Task: estimate the r²SCAN+rVV10 shifted to the HSE06 gap result for Tl3Bi2CrSe6 (C2/m, #12).
Answer: computed absorption edge offset above Eg 0.57 eV, direct optical absorption onset E_onset at 10 μm⁻¹ 1.70 eV, absorption coefficient at 589 nm from direct transitions 17 per μm and ideal solar cell efficiency for a 0.5 μm thick absorber with direct absorption only 13.4 %

Task: estimate the r²SCAN shifted to the HSE06 gap result for KLiU2S5 (I4/mcm, #140).
Answer: computed absorption edge offset above Eg 0.11 eV, absorption coefficient at 589 nm from direct transitions 5.9 per μm and ideal solar cell efficiency for a 0.5 μm thick absorber with direct absorption only 22.4 %

Q: What does r²SCAN shifted to the HSE06 gap give for AgBiVO5 (P-1, #2)?
A: The computed absorption edge offset above Eg is 0.07 eV, the direct optical absorption onset E_onset at 10 μm⁻¹ is 1.95 eV and the ideal solar cell efficiency for a 0.5 μm thick absorber with direct absorption only is 22.4 %.

Task: estimate the r²SCAN+rVV10 shifted to the HSE06 gap result for AgGaP2Se6 (P-31c, #163).
Answer: computed absorption edge offset above Eg 0.42 eV, direct optical absorption onset E_onset at 10 μm⁻¹ 2.30 eV, absorption coefficient at 589 nm from direct transitions 3.0 per μm and ideal solar cell efficiency for a 0.5 μm thick absorber with direct absorption only 20.1 %

Task: estimate the r²SCAN+rVV10 shifted to the HSE06 gap result for InSb2S4I (C2/m, #12).
Answer: computed absorption edge offset above Eg 0.46 eV, direct optical absorption onset E_onset at 10 μm⁻¹ 2.54 eV, absorption coefficient at 589 nm from direct transitions 3.2 per μm and ideal solar cell efficiency for a 0.5 μm thick absorber with direct absorption only 19.9 %

Q: What does r²SCAN+U shifted to the HSE06 gap give for Mg30ZnTiO32 (P4/mmm, #123)?
A: The computed absorption edge offset above Eg is 4.00 eV, the direct optical absorption onset E_onset at 10 μm⁻¹ is 6.35 eV, the absorption coefficient at 589 nm from direct transitions is 0.0091 per μm and the ideal solar cell efficiency for a 0.5 μm thick absorber with direct absorption only is 0.6 %.

Q: What does r²SCAN+U shifted to the HSE06 gap give for NaMnAs2O7 (C2, #5)?
A: The computed absorption edge offset above Eg is 0.55 eV, the direct optical absorption onset E_onset at 10 μm⁻¹ is 3.19 eV, the absorption coefficient at 589 nm from direct transitions is 0.00 per μm and the ideal solar cell efficiency for a 0.5 μm thick absorber with direct absorption only is 3.4 %.

Q: What does r²SCAN+rVV10 shifted to the HSE06 gap give for Na3EuBr6 (R3, #146)?
A: The computed absorption edge offset above Eg is 0.08 eV, the direct optical absorption onset E_onset at 10 μm⁻¹ is 1.63 eV, the absorption coefficient at 589 nm from direct transitions is 9.0 per μm and the ideal solar cell efficiency for a 0.5 μm thick absorber with direct absorption only is 29.1 %.

Q: What does r²SCAN+rVV10 shifted to the HSE06 gap give for Cs2LiScAs2 (Ibam, #72)?
A: The computed absorption edge offset above Eg is 0.52 eV, the direct optical absorption onset E_onset at 10 μm⁻¹ is 2.74 eV, the absorption coefficient at 589 nm from direct transitions is 0.39 per μm and the ideal solar cell efficiency for a 0.5 μm thick absorber with direct absorption only is 15.0 %.

Task: estimate the r²SCAN+rVV10 shifted to the HSE06 gap result for YPSe4 (P-1, #2).
Answer: computed absorption edge offset above Eg 0.46 eV, direct optical absorption onset E_onset at 10 μm⁻¹ 3.17 eV, absorption coefficient at 589 nm from direct transitions 0.49 per μm and ideal solar cell efficiency for a 0.5 μm thick absorber with direct absorption only 14.5 %

Q: What does r²SCAN+U shifted to the HSE06 gap give for K2MnO4 (Pnma)?
A: The computed absorption edge offset above Eg is 0.12 eV, the direct optical absorption onset E_onset at 10 μm⁻¹ is 3.70 eV, the absorption coefficient at 589 nm from direct transitions is 1.5 per μm and the ideal solar cell efficiency for a 0.5 μm thick absorber with direct absorption only is 12.8 %.

Task: estimate the r²SCAN+rVV10 shifted to the HSE06 gap result for CoInTiTe3 (P21/m, #11).
Answer: computed absorption edge offset above Eg 0.14 eV, direct optical absorption onset E_onset at 10 μm⁻¹ 0.57 eV, absorption coefficient at 589 nm from direct transitions 45 per μm and ideal solar cell efficiency for a 0.5 μm thick absorber with direct absorption only 4.2 %

Q: What does r²SCAN+rVV10 shifted to the HSE06 gap give for SrTa2S6 (C2/m, #12)?
A: The computed absorption edge offset above Eg is 0.22 eV, the direct optical absorption onset E_onset at 10 μm⁻¹ is 2.48 eV, the absorption coefficient at 589 nm from direct transitions is 0.00 per μm and the ideal solar cell efficiency for a 0.5 μm thick absorber with direct absorption only is 16.3 %.

Task: estimate the r²SCAN+rVV10 shifted to the HSE06 gap result for BiOAt (P4/nmm, #129).
Answer: computed absorption edge offset above Eg 0.52 eV, direct optical absorption onset E_onset at 10 μm⁻¹ 3.00 eV, absorption coefficient at 589 nm from direct transitions 1.5 per μm and ideal solar cell efficiency for a 0.5 μm thick absorber with direct absorption only 14.6 %

Task: estimate the r²SCAN+rVV10 shifted to the HSE06 gap result for C6H2Cl4InN2S4 (Cmcm).
Answer: computed absorption edge offset above Eg 0.06 eV, direct optical absorption onset E_onset at 10 μm⁻¹ 0.93 eV, absorption coefficient at 589 nm from direct transitions 0.42 per μm and ideal solar cell efficiency for a 0.5 μm thick absorber with direct absorption only 21.9 %

Task: estimate the r²SCAN shifted to the HSE06 gap result for Li2UPuN4 (I-4m2, #119).
Answer: computed absorption edge offset above Eg 0.38 eV, direct optical absorption onset E_onset at 10 μm⁻¹ 2.46 eV, absorption coefficient at 589 nm from direct transitions 0.00 per μm and ideal solar cell efficiency for a 0.5 μm thick absorber with direct absorption only 12.8 %

Task: estimate the r²SCAN+U shifted to the HSE06 gap result for Fe2Mo3O8 (Cmc21).
Answer: computed absorption edge offset above Eg 0.04 eV, direct optical absorption onset E_onset at 10 μm⁻¹ 2.93 eV, absorption coefficient at 589 nm from direct transitions 3.9 per μm and ideal solar cell efficiency for a 0.5 μm thick absorber with direct absorption only 21.1 %

Q: What does r²SCAN+rVV10 shifted to the HSE06 gap give for Er2PoS2 (Immm, #71) (remark: 4f levels left out)?
A: The computed absorption edge offset above Eg is 0.31 eV, the direct optical absorption onset E_onset at 10 μm⁻¹ is 2.64 eV, the absorption coefficient at 589 nm from direct transitions is 0.00 per μm and the ideal solar cell efficiency for a 0.5 μm thick absorber with direct absorption only is 11.2 %.

Q: What does r²SCAN+rVV10 shifted to the HSE06 gap give for Rb2Pb2Te2Se (C2/m, #12)?
A: The computed absorption edge offset above Eg is 0.11 eV, the direct optical absorption onset E_onset at 10 μm⁻¹ is 2.02 eV, the absorption coefficient at 589 nm from direct transitions is 18 per μm and the ideal solar cell efficiency for a 0.5 μm thick absorber with direct absorption only is 28.9 %.

Task: estimate the r²SCAN+rVV10 shifted to the HSE06 gap result for VMoSe4 (P-6m2).
Answer: computed absorption edge offset above Eg 0.49 eV, direct optical absorption onset E_onset at 10 μm⁻¹ 1.46 eV, absorption coefficient at 589 nm from direct transitions 26 per μm and ideal solar cell efficiency for a 0.5 μm thick absorber with direct absorption only 3.9 %

Q: What does r²SCAN+U shifted to the HSE06 gap give for Fe5O3F7 (C2, #5)?
A: The computed absorption edge offset above Eg is 0.11 eV, the direct optical absorption onset E_onset at 10 μm⁻¹ is 3.02 eV, the absorption coefficient at 589 nm from direct transitions is 0.88 per μm and the ideal solar cell efficiency for a 0.5 μm thick absorber with direct absorption only is 18.2 %.

Task: estimate the r²SCAN+rVV10 shifted to the HSE06 gap result for C12H8INO2 (Fdd2, #43).
Answer: computed absorption edge offset above Eg 0.15 eV, direct optical absorption onset E_onset at 10 μm⁻¹ 2.71 eV, absorption coefficient at 589 nm from direct transitions 0.00 per μm and ideal solar cell efficiency for a 0.5 μm thick absorber with direct absorption only 7.5 %

Q: What does r²SCAN+U shifted to the HSE06 gap give for CrTi3Sn2(PO4)6 (R3, #146)?
A: The computed absorption edge offset above Eg is 0.00 eV, the direct optical absorption onset E_onset at 10 μm⁻¹ is 1.24 eV, the absorption coefficient at 589 nm from direct transitions is 0.00 per μm and the ideal solar cell efficiency for a 0.5 μm thick absorber with direct absorption only is 9.1 %.

Q: What does r²SCAN+rVV10 shifted to the HSE06 gap give for K2TcI4Cl2 (C2/m, #12)?
A: The computed absorption edge offset above Eg is 0.29 eV, the direct optical absorption onset E_onset at 10 μm⁻¹ is 2.36 eV, the absorption coefficient at 589 nm from direct transitions is 0.39 per μm and the ideal solar cell efficiency for a 0.5 μm thick absorber with direct absorption only is 17.2 %.

Q: What does r²SCAN+rVV10 shifted to the HSE06 gap give for ordered Cs2KSb0.5As0.5 (P-6m2, #187)?
A: The computed absorption edge offset above Eg is 0.38 eV, the direct optical absorption onset E_onset at 10 μm⁻¹ is 1.69 eV, the absorption coefficient at 589 nm from direct transitions is 49 per μm and the ideal solar cell efficiency for a 0.5 μm thick absorber with direct absorption only is 17.7 %.

Task: estimate the r²SCAN shifted to the HSE06 gap result for CuCmOS (P4/nmm, #129).
Answer: computed absorption edge offset above Eg 0.06 eV, direct optical absorption onset E_onset at 10 μm⁻¹ 3.29 eV, absorption coefficient at 589 nm from direct transitions 0.00 per μm and ideal solar cell efficiency for a 0.5 μm thick absorber with direct absorption only 9.5 %

Q: What does r²SCAN+rVV10 shifted to the HSE06 gap give for BaSrMgAs2 (Cmc21)?
A: The computed absorption edge offset above Eg is 0.32 eV, the direct optical absorption onset E_onset at 10 μm⁻¹ is 2.47 eV, the absorption coefficient at 589 nm from direct transitions is 3.0 per μm and the ideal solar cell efficiency for a 0.5 μm thick absorber with direct absorption only is 21.2 %.

Q: What does r²SCAN shifted to the HSE06 gap give for Li5OsO5 (C2/m, #12)?
A: The computed absorption edge offset above Eg is 0.02 eV, the direct optical absorption onset E_onset at 10 μm⁻¹ is 2.84 eV, the absorption coefficient at 589 nm from direct transitions is 0.00 per μm and the ideal solar cell efficiency for a 0.5 μm thick absorber with direct absorption only is 7.9 %.

Q: What does r²SCAN+U shifted to the HSE06 gap give for Fe12O13 (P1, #1)?
A: The computed absorption edge offset above Eg is 0.02 eV, the direct optical absorption onset E_onset at 10 μm⁻¹ is 2.38 eV, the absorption coefficient at 589 nm from direct transitions is 6.1 per μm and the ideal solar cell efficiency for a 0.5 μm thick absorber with direct absorption only is 21.8 %.

Q: What does r²SCAN+rVV10 shifted to the HSE06 gap give for Tl3LaPu2Se6 (C2/m, #12)?
A: The computed absorption edge offset above Eg is 0.13 eV, the direct optical absorption onset E_onset at 10 μm⁻¹ is 3.26 eV, the absorption coefficient at 589 nm from direct transitions is 0.031 per μm and the ideal solar cell efficiency for a 0.5 μm thick absorber with direct absorption only is 15.4 %.

Task: estimate the r²SCAN shifted to the HSE06 gap result for La2SeSF2 (P4mm, #99).
Answer: computed absorption edge offset above Eg 0.61 eV, direct optical absorption onset E_onset at 10 μm⁻¹ 3.87 eV, absorption coefficient at 589 nm from direct transitions 0.00 per μm and ideal solar cell efficiency for a 0.5 μm thick absorber with direct absorption only 8.3 %

Q: What does r²SCAN+rVV10 shifted to the HSE06 gap give for Rb2Re3Se6 (C2/c, #15)?
A: The computed absorption edge offset above Eg is 0.28 eV, the direct optical absorption onset E_onset at 10 μm⁻¹ is 2.65 eV, the absorption coefficient at 589 nm from direct transitions is 0.89 per μm and the ideal solar cell efficiency for a 0.5 μm thick absorber with direct absorption only is 19.5 %.